Compound & Space group & Theory & Remark & Energy relative to the C2/m ordering [meV/atom] \\
\hline
ZrSeTe & No. 11 & vdW-DF2 & doubtful: it includes the strain energy of another functional's geometry & 5.262 \\